Formula  Symmetry  Case  Theory  Remark  Result
monoclinic Cr5S8  C2/m  -  r²SCAN, harmonic  -  band-edge frequency ratio f_upper/f_lower of the first phononic bandgap calculated with r2SCAN (1 if no gap exists) 1; phonon zero-point energy computed with the r2SCAN functional 46.1 meV atom⁻¹; r2SCAN vibrational entropy at 298 K 311 J/(mol K)
Co(CH4N2S)2(SCN)2  P-1  -  r²SCAN+rVV10  -  vibrational entropy at 50 K 39 J/(mol K); vibrational entropy at 100 K 115 J/(mol K); vibrational entropy at 200 K 251 J/(mol K); vibrational entropy at 298 K 361 J/(mol K); vibrational entropy at 600 K 610 J/(mol K); vibrational entropy at 1000 K 835 J/(mol K)
half-Heusler GdPdBi  -  -  r²SCAN+rVV10  -  constant-volume heat capacity at 50 K 37.5 J/(mol K); constant-volume heat capacity at 100 K 61.5 J/(mol K); constant-volume heat capacity at 200 K 71.1 J/(mol K); constant-volume heat capacity at 298 K 73.2 J/(mol K); constant-volume heat capacity at 600 K 74.4 J/(mol K); constant-volume heat capacity at 1000 K 74.7 J/(mol K)
monoclinic CoPd2Pt8  C2/m  -  r2SCAN  -  E_above_hull 9 meV atom⁻¹; cohesive energy 5.38 eV/atom; electronic density of states at the Fermi level N(EF) 1.22 per eV per atom; bare Sommerfeld coefficient 31.8 mJ/(mol K²); D_calc 18.53 g/cm3; ΔEf with SOC -0.066 eV/atom
hexagonal Co2AsTe  P-6m2  -  r2SCAN  -  E_above_hull 127 meV atom⁻¹; cohesive energy 3.69 eV/atom; electronic density of states at the Fermi level N(EF) 0.52 per eV per atom; bare Sommerfeld coefficient 4.92 mJ/(mol K²); D_calc 8.04 g/cm3; ΔEf with SOC -0.036 eV/atom
orthorhombic LiCaPbInSe4  Imma  -  a learned potential, harmonic, at constant volume, on a structure that the potential relaxed and DFT didn't  -  constant-volume heat capacity CV at 298 K (MLIP, harmonic approximation) 192.0 J/(mol K)
orthorhombic Mn2WGe  Pmmm  -  r2SCAN  -  E_above_hull 199 meV atom⁻¹; cohesive energy 4.51 eV/atom; electronic density of states at the Fermi level N(EF) 0.49 per eV per atom; bare Sommerfeld coefficient 4.56 mJ/(mol K²); D_calc 10.92 g/cm3; ΔEf with SOC 0.069 eV/atom
rhombohedral Ni3Se2  R32  (0001) slab, 4.7 Å film  PBEsol+DMFT  -  electronic specific-heat coefficient γ 33.810 mJ/(mol K²)
rhombohedral Ba4YPd3O12  R-3m  -  r2SCAN  -  E_above_hull 6 meV atom⁻¹; cohesive energy 4.96 eV/atom; electronic density of states at the Fermi level N(EF) 0.44 per eV per atom; bare Sommerfeld coefficient 20.6 mJ/(mol K²); D_calc 6.47 g/cm3
hexagonal Ca5Ir3O12  P-62m  -  r2SCAN  -  constant-volume heat capacity at 50 K 46 J/(mol K); constant-volume heat capacity at 100 K 146 J/(mol K); constant-volume heat capacity at 200 K 306 J/(mol K); constant-volume heat capacity at 298 K 388 J/(mol K); constant-volume heat capacity at 600 K 466 J/(mol K); constant-volume heat capacity at 1000 K 486 J/(mol K)
amorphous Zr79Si21 oxide  -  -  r²SCAN+rVV10  a learned potential made the glass  vibrational contribution to the entropy at 300 K 2.15 k_B per atom; zero-point energy (ZPE) 75.7 meV atom⁻¹
Ba8Pt2Au3  C2/m  -  r2SCAN  -  E_above_hull 19 meV atom⁻¹; cohesive energy 3.61 eV/atom; electronic density of states at the Fermi level N(EF) 0.72 per eV per atom; bare Sommerfeld coefficient 22.0 mJ/(mol K²); D_calc 6.05 g/cm3; ΔEf with SOC -0.663 eV/atom
Hf3VN  Cmcm  -  PBEsol+DMFT  -  electronic specific-heat coefficient γ 22.775 mJ/(mol K²)
Ca2AgGe3  Fmmm  -  r2SCAN  -  E_above_hull 1 meV atom⁻¹; cohesive energy 3.66 eV/atom; electronic density of states at the Fermi level N(EF) 0.17 per eV per atom; bare Sommerfeld coefficient 2.34 mJ/(mol K²); D_calc 4.94 g/cm3
1T-TiSe2  P-3m1  +2.4% uniaxial strain along [11-20]  PBEsol+DMFT  -  electronic specific-heat coefficient γ 1.578 mJ/(mol K²)
hexagonal FeCo5  P-62m  (10-10) slab, 3.7 Å film  PBEsol+DMFT  -  electronic specific-heat coefficient γ 262.26 mJ/(mol K²)
rhombohedral Y3S2  R-3m  -  r2SCAN  -  E_above_hull 0.0 meV atom⁻¹; cohesive energy 5.48 eV/atom; electronic density of states at the Fermi level N(EF) 0.35 per eV per atom; bare Sommerfeld coefficient 4.10 mJ/(mol K²); D_calc 4.55 g/cm3
orthorhombic Cs2NaScP2  Ibam  -  r²SCAN+rVV10  -  constant-volume heat capacity at 50 K 59.4 J/(mol K); constant-volume heat capacity at 100 K 100.8 J/(mol K); constant-volume heat capacity at 200 K 132.0 J/(mol K); constant-volume heat capacity at 298 K 141.0 J/(mol K); constant-volume heat capacity at 600 K 147.6 J/(mol K); constant-volume heat capacity at 1000 K 148.8 J/(mol K)
hexagonal Pd2Au3In3  P-62m  temperature: 300  self-consistent phonons (a learned potential corrected by r²SCAN+rVV10, on DFT's structure as the potential relaxed it when warm)  -  vibrational entropy at 300 K from SCPH with an r2SCAN-corrected machine-learning potential 365.6 J/(mol K); lowest temperature of dynamical stability from SCPH with an r2SCAN-corrected MLIP 0.0 K; lattice anharmonicity σ at 300 K (SCPH with an r²SCAN-corrected force field, zero-point effects omitted) 0.33
Sr2Pt6AlP  R-3m  -  r2SCAN  -  E_above_hull 77 meV atom⁻¹; cohesive energy 5.37 eV/atom; electronic density of states at the Fermi level N(EF) 0.35 per eV per atom; bare Sommerfeld coefficient 8.3 mJ/(mol K²); D_calc 11.46 g/cm3; ΔEf with SOC -0.857 eV/atom
Ta4NiGe  P4/mcc  -  r2SCAN  -  E_above_hull 45 meV atom⁻¹; cohesive energy 7.05 eV/atom; electronic density of states at the Fermi level N(EF) 0.65 per eV per atom; bare Sommerfeld coefficient 9.24 mJ/(mol K²); D_calc 14.67 g/cm3; ΔEf with SOC -0.334 eV/atom
Fe2Al  I4/mmm  -  PBEsol+DMFT  -  electronic specific-heat coefficient γ 73.59 mJ/(mol K²)
orthorhombic Hf4Be2GeSiTe2  Pmm2  -  r²SCAN+rVV10, harmonic, at constant volume  -  CV(298 K) from r2SCAN harmonic phonons 217 J/(mol K)
Mg14ZnAl  P-6m2  -  r2SCAN  -  E_above_hull 29 meV atom⁻¹; cohesive energy 1.80 eV/atom; electronic density of states at the Fermi level N(EF) 0.36 per eV per atom; bare Sommerfeld coefficient 13.8 mJ/(mol K²); D_calc 2.10 g/cm3
monoclinic Y2CuGe  P2_1/m  -  r2SCAN  -  E_above_hull 39 meV atom⁻¹; cohesive energy 4.66 eV/atom; electronic density of states at the Fermi level N(EF) 0.49 per eV per atom; bare Sommerfeld coefficient 4.64 mJ/(mol K²); D_calc 5.83 g/cm3
Fe2Pt3  I4/mmm  on the lattice of Fe2Ni3  PBEsol+DMFT  -  electronic specific-heat coefficient γ 30.355 mJ/(mol K²)
SrPd3Ga2  P6/mmm  -  r2SCAN  -  E_above_hull 0.0 meV atom⁻¹; cohesive energy 4.11 eV/atom; electronic density of states at the Fermi level N(EF) 0.19 per eV per atom; bare Sommerfeld coefficient 2.64 mJ/(mol K²); D_calc 8.20 g/cm3
cubic HfFe2Al  Fm-3m  +2% uniaxial strain along [110]  PBEsol+DMFT  -  electronic specific-heat coefficient γ 25.968 mJ/(mol K²)
Ti2In5  P4/mbm  -  r2SCAN  -  constant-volume heat capacity at 50 K 67.9 J/(mol K); constant-volume heat capacity at 100 K 128.1 J/(mol K); constant-volume heat capacity at 200 K 160.3 J/(mol K); constant-volume heat capacity at 298 K 168.0 J/(mol K); constant-volume heat capacity at 600 K 172.9 J/(mol K); constant-volume heat capacity at 1000 K 174.3 J/(mol K)
ZrTiN2  R-3m  -  PBEsol+DMFT  -  electronic specific-heat coefficient γ 4.112 mJ/(mol K²)
monoclinic Cu2CdSiTe2S2  C2  -  r2SCAN  -  vibrational entropy at 50 K 44.0 J/(mol K); vibrational entropy at 100 K 111.2 J/(mol K); vibrational entropy at 200 K 214.4 J/(mol K); vibrational entropy at 298 K 285.6 J/(mol K); vibrational entropy at 600 K 418.4 J/(mol K); vibrational entropy at 1000 K 519.2 J/(mol K)
rhombohedral FeNi2Cu  R-3m  -  r2SCAN  -  E_above_hull 92 meV atom⁻¹; cohesive energy 4.47 eV/atom; electronic density of states at the Fermi level N(EF) 0.66 per eV per atom; bare Sommerfeld coefficient 6.24 mJ/(mol K²); D_calc 8.87 g/cm3